monoclinic ordered Mg₀.₂₅Zn₀.₇₅WO₄ (space group No. 3) / r²SCAN / rigidity modulus: 58.5 GPa / Young modulus: 156 GPa / negative ratio of transverse to axial strain: 0.33 / density ρ: 7.66 g/cm³ / modulus of hydrostatic compression: 156 GPa / universal anisotropy index (5G_V/G_R + K_V/K_R − 6): 0.90
half-Heusler LiZnAs, at 300 K / r²SCAN / cubic anharmonic force as a percentage of the harmonic force at classical thermal displacements: 24 / percentage contribution of four-phonon processes to the scattering of heat-carrying phonons: 9 / wave-like tunneling share of κ_L in percent: 1